DFT results

ordered GaAs₀.₈₇₅P₀.₁₂₅ (F-43m), positive charge carriers (holes) by HSE06 + SOC → Seebeck coefficient at 900 K (doping 1e+18 per cm³) 619 μV/K, Seebeck coefficient at 900 K (doping 1e+19 per cm³) 422 μV/K, Seebeck coefficient at 900 K (doping 1e+20 per cm³) 238 μV/K, Seebeck coefficient at 900 K (doping 1e+21 per cm³) 101 μV/K
ScZrSi (P4/nmm) by GGA-PBEsol → bulk modulus 98 GPa
CeU₄O₁₀ (I4/mmm) by r²SCAN+U → net magnetic moment 0.53 μB per atom
chalcopyrite zinc germanium diphosphide, substitutional Sb on the Ge site (Sb_Ge) by r²SCAN, against HSE06's band edges → defect's donor level, below the conduction-band bottom 0.45 eV, defect's acceptor level, above the valence-band top 1.76 eV, defect's deepest level, from the nearer band edge 0.45 eV, peak of the defect's emission 1.12 eV, defect's classical barrier to capture 0.99 eV
CsYbI₃ (Pnma) by r²SCAN shifted to the HSE06 gap + SOC → refractive index at 589 nm (along a) 1.91, refractive index at 589 nm (along b) 1.91, refractive index at 589 nm (along c) 1.90
BaCuUS₄ (P2₁/m) by r²SCAN → nearest neighbours (Cu–S) 2.24 Å, nearest neighbours (U–S) 2.70 Å, nearest neighbours (Ba–S) 3.10 Å
TaMoS₄ (Cm) by r²SCAN+rVV10 → mean Bader basin volume (Ta) 12.1 Å³, mean Bader basin volume (Mo) 12.9 Å³, mean Bader basin volume (S) 21.8 Å³
ZnMnTi₂O₆ (R3) by r²SCAN+U → rms displacement along one axis at 0 K (Zn) 0.043 Å, rms displacement along one axis at 0 K (Mn) 0.043 Å, rms displacement along one axis at 0 K (Ti) 0.039 Å, rms displacement along one axis at 0 K (O) 0.054 Å